Simulation summary

At the PBEsol level, cubic RhPSe (P2₁3, No. 198) shows a unit cell volume of 193.0 Å³ and a number of atoms in the cell of 12. At the r²SCAN+U level, monoclinic Ni₂F₇ (Cm, No. 8) shows a volume of the unit cell (18 atoms) of 221.4 Å³. According to r²SCAN+rVV10, SbTeBr (P3m1) has a volume of the unit cell of 99.42 Å³ and a number of formula units Z of 1. According to r²SCAN, tetragonal Sc₂Sr₃O₇ (I4/mmm, No. 139) has a unit-cell volume (Z = 2) of 347.3 Å³. At the PBE+D3 level, tetragonal LiSbSe₂ (P4/nmm, No. 129) shows a volume of the unit cell of 193.8 Å³ and a number of atoms in the cell of 8. According to r²SCAN+D4, HfNI (R-3m) has a unit cell volume (hexagonal axes) of 375.7 Å³ and a number of atoms in the cell of 18. According to r²SCAN, monoclinic Ir₂W (C2/m, No. 12) has a cell volume V of 176.0 Å³ and a number of formula units Z of 4. At the r²SCAN+U+rVV10 level, trigonal Cr₂NaK₃Br₉ (P3̄m1, No. 164) shows a cell volume (15 atoms) of 439.8 Å³.